DFT (r2SCAN) predicts that Sc2Mn4Al3C3 in C2/c, No. 15 has a worst-axis resistivity scaling figure of merit ρ_0 × λ of 119 ×10⁻¹⁶ Ω m² and a transport spin polarization of 9 %. DFT (r2SCAN) gives Rb2GaPu3O12 in C2/m, No. 12 a saturation magnetisation μ_0M_s of 0.11 T. r2SCAN+rVV10 predicts that B2 HoMg(110) covered by C15 PrMg2(110) has a work per unit area to separate the interface into two free surfaces of 1.79 J/m^2, a shortest film–substrate distance of 3.02 Å and a contact potential difference Φ(PrMg2) − Φ(HoMg) of -0.56 eV. r2SCAN+rVV10 gives CaZnBi2 in P4/nmm a zinc 3d occupation number per atom of 10, a centroid of the occupied Zn 3d PDOS (E_F = 0) of -7.86 eV, a bismuth 6s occupation number per atom of 1.9, a centroid of the occupied Bi 6s PDOS (E_F = 0) of -11.06 eV, a bismuth 6p occupation number per atom of 4.1 and a centroid of the occupied Bi 6p PDOS (E_F = 0) of -2.65 eV. DFT (r2SCAN) gives ordered Mg0.625Zn0.375O in P4/mmm, No. 123 a calculated E_gap of 2.8 eV. DFT (r2SCAN) gives Mo5B2P in I4/mcm, No. 140 an atomic volume of 12 A^3/atom. DFT (r2SCAN) gives MgHf2Pd9 in P4/mmm, No. 123 a R(450 nm) of 65 %, a R(550 nm) of 59 %, a R(633 nm) of 56 % and a R(650 nm) of 56 %. hybrid DFT (HSE06) gives ZnBeS2 in Pmc21, No. 26 a valence band complexity factor N_v*K* from HSE06 of 1.4, a HSE06 hole effective mass along the lightest direction of 0.36 m₀, a largest principal hole effective mass (HSE06) of 1.62 m₀, a minimum vertical separation between the two highest valence bands near the VBM (HSE06) of 0.15 eV, an assured hole Fermi surface complexity factor (HSE06) of 1.4 and an assured hole DOS mass m_dh calculated with the HSE06 hybrid functional of 0.91 m₀. r2SCAN and r2SCAN+rVV10 predicts that InAsS3 in Cmc21, No. 36 has a clamped-ion dielectric permittivity ε(∞) of 9.15, an ε_ionic of 31.4, a refractive index n of 3.02, a birefringence Δn of 0.864, a normal-incidence reflectance below the band gap of 0.253 and an α_e of 19.0 Å³ per formula unit. r2SCAN+rVV10 predicts that KPbRhCl6 in P-31c has a Rh–Cl nearest-neighbor distance of 2.35 Å, a Pb–Cl nearest-neighbor distance of 2.90 Å and a K–Cl nearest-neighbor distance of 3.06 Å. r2SCAN+rVV10 predicts that monoclinic Al2O3(100) covered by cubic HfRu(100) has a shortest film–substrate distance of 2.34 Å and a potential step due to the interface dipole of 1.86 eV. DFT (r2SCAN) predicts that SrBi2O4 in I41, No. 80 (remark: signs depend on the cell's orientation) has an ionic contribution to the Pockels coefficient r33 of -6.27 pm/V, an ionic contribution to the Pockels coefficient r41 of 2.30 pm/V, an ionic contribution to the Pockels coefficient r51 of -2.01 pm/V and an ionic contribution to the Pockels coefficient r13 of -0.82 pm/V. r2SCAN with HSE06 band edges gives Mg on Na's site in K2Na4Be2O5 in P42/mnm (site 4e at 0 0 0.23) (remark: further charges may be stable) a donor level (+1/0) above E_v of 4.00 eV and a donor level (+1/0) below E_c of 0.14 eV. DFT (r2SCAN) predicts that Y3AgAl3Sn2 in P-62m, No. 189 has an unscreened Drude ħω_p of 3.44 eV, a smallest principal value of unscreened ħω_p of 2.90 eV, a lowest plasmon excitation energy of 14.07 eV, a quasi-static Q_LSPR (−ε_1/ε_2) at 633 nm of 0.00, a solar absorptance at zero transmittance of 44 % and a visible light transmittance of a 10 nm film of 20 %. DFT (r2SCAN) gives YAg5Zn7 in Imm2 an atomic volume of 17 A^3/atom. DFT (r2SCAN) gives SiBr3F in Pnma, No. 62 a total magnetic moment per atom of 0.0 μB per atom. DFT (r2SCAN) predicts that MnNi6Al5 in Cmmm, No. 65 has a logarithmic derivative of the magnetic moment with respect to volume of 0.48 and a bulk modulus of 172 GPa. DFT (r2SCAN) predicts that ordered AlP0.5As0.375Sb0.125 in P3m1, No. 156 has an electron effective mass of 0.39 m₀. r2SCAN+rVV10 gives BaAg2VSe3S in P1, No. 1 a calculated E_gap of 0.0 eV. DFT (r2SCAN) predicts that V4CuAlC2 in P-6m2, No. 187 has an Al quadrupolar coupling constant C_Q (absolute value) of 12.6 MHz, a highest NQR transition frequency for Al of 3.77 MHz, a zz component of the C electric-field-gradient tensor in its principal axis system of 0.10 ×10²¹ V/m² and an asymmetry parameter of the electric field gradient at C of 0.00. DFT-PBEsol gives AuGaSTe in Cc, No. 9 a ⟨ε_∞⟩ of 10.67 and a mean long-wavelength refractive index of 3.266. DFT-PBEsol gives KNaCa2Br6 in R3 a static relative permittivity of 7. DFT (r2SCAN) gives Sc3AuSi3 in C2/m, No. 12 a ħω_p of 2.14 eV, a √⟨v_F²⟩ of 2.76 ×10⁵ m/s, a ρ·λ of 32.4 ×10⁻¹⁶ Ω m², a lowest plasma frequency ω_p of 1.87 eV, a highest plasma frequency ω_p in any direction of 2.60 eV and a ρλ along the most favorable axis of 21.7 ×10⁻¹⁶ Ω m². r2SCAN+rVV10 predicts that hexagonal LaSeF(0001) covered by β-PbF2(111) has a work per unit area to separate the interface into two free surfaces of 1.25 J/m^2, a shortest film–substrate distance of 2.61 Å and a potential step due to the interface dipole of -1.75 eV. DFT-PBEsol gives V5MnRu6 in Cmmm, No. 65 (remark: not the ground state; without LO-TO splitting) a maximum zone-center phonon frequency (no LO-TO splitting) of 285 1/cm. r2SCAN+D4 predicts that ordered In0.4Al0.6As0.6P0.4 in R3m, No. 160 has a calculated minimum vertical band gap of 1.920 eV. r2SCAN+U+rVV10 predicts that Mn(BF4)2 (manganese(II) tetrafluoroborate) in C2/m, No. 12 has an E_hull of 52 meV atom⁻¹ and a density ρ of 3.12 g/cm³. r2SCAN+rVV10 predicts that C12H22Br2MgN10O6 in P-1 has a zz component of the Mg electric-field-gradient tensor in its principal axis system of -0.52 ×10²¹ V/m², an asymmetry parameter of the electric field gradient at Mg of 0.65, a Mg quadrupolar coupling constant C_Q (absolute value) of 2.48 MHz, a highest NQR transition frequency for Mg of 0.695 MHz, a zz component of the Br electric-field-gradient tensor in its principal axis system of -5.02 ×10²¹ V/m² and an asymmetry parameter of the electric field gradient at Br of 0.71. DFT (r2SCAN) gives Mg2Pd9Zn in P4/mmm, No. 123 an elastic shear modulus of 39.9 GPa, a Young's modulus of elasticity of 110 GPa, a Poisson's coefficient ν of 0.38, a density ρ of 9.91 g/cm³, a bulk modulus of 151 GPa and a universal anisotropy index A^U of 1.8. r2SCAN+rVV10 gives a (102)-oriented Zn2GeTe4 surface in I-42m, No. 121 a surface formation energy of 0.5 J/m^2. r2SCAN+U gives quadruple perovskite PrCu3Mn4O12 in Im-3 (remark: 4f levels left out) a μ_net without 4f moments of 10.00 μB per formula unit, a magnetization μ₀M without 4f moments of 0.60 T and a Fermi-level spin polarization in percent (4f moments excluded) of 100. hybrid DFT (HSE06) predicts that a (010)-oriented BaPtZn3 surface in Cmc21, No. 36 (film 18.0 angstroms in thickness) (remark: doubtful: it includes the strain energy of another functional's geometry) has a surface formation energy of 0.5 J/m^2.